First-principles data

Task: estimate the MACE-MPA-0+D3(BJ) (machine-learned potential) result for In4TeSe2S (Pm).
Answer: unit cell volume 246.7 Å³, number of formula units Z 1 and volume per atom 30.83 Å³

Q: What does DFT (PBEsol) give for ZrNb2W (Fm-3m)?
A: The unit cell volume (16 atoms) is 283.4 Å³.

Q: What does DFT (PBEsol) give for Mg₄MnSe₄Te (I4̄)?
A: The unit cell volume (20 atoms) is 539.7 Å³ and the volume per atom is 26.98 Å³.

Task: estimate the DFT (r2SCAN) result for KTlS₃ (Cmc2₁).
Answer: unit cell volume (20 atoms) 540.5 Å³